First-principles data

MgV2S6 [C2/m] by GGA-PBEsol (remark: doubtful) => static dielectric constant 18.4
x-dicalcium silicate by r²SCAN => static dielectric constant 8.8
K2CuF4 [Cmce] by r2SCAN and HSE06 => static dielectric constant 6.6
MgAl₄HfN₆ [Cm] by r²SCAN => static dielectric constant 9.4
hexagonal perovskite Ba₃MgSb₂O₉ by HSE06+D3 => static dielectric constant 16.4 [experiment: static permittivity 21.5 (ceramic, at 5.1 GHz)]
Dy₃Ga₅O₁₂ garnet by HSEsol => static dielectric constant 12.1 [experiment: static permittivity 12.15 (ceramic, at 14.6 GHz)]
magnesium metavanadate [C2/m], -1.6% biaxial strain in the (001) plane by r²SCAN (remark: doubtful: this method may have relaxed the cell to another structure than the given one) => static dielectric constant 10.7
AlW₃O₈ [P1̄] by r2SCAN+U and PBEsol+U => static dielectric constant 17.2
rhombohedral indium oxide, +1.5% biaxial strain in the (11-20) plane by r²SCAN => static dielectric constant 12.6
Sr₂OsH₆ [Fm3̄m] by r²SCAN => static dielectric constant 9.6
K₂TiSi₃O₉ [R3] by r²SCAN => static dielectric constant 9.8
cadmium sulfide [R3m] by r2SCAN and r2SCAN+rVV10 => static dielectric constant 8.8 [experiment: CdS (P63mc): static permittivity 9.3]
BaInGaTe4 [P-42m] by r²SCAN (remark: doubtful) => static dielectric constant 11.3
molybdenum dinitride [P6₃/mmc] by r²SCAN => static dielectric constant 15.9
K3Co2F7 [C2] by r2SCAN+U and HSE06 => static dielectric constant 6.8
Mg₄ZnO₅ [C2/m] by r²SCAN => static dielectric constant 11.8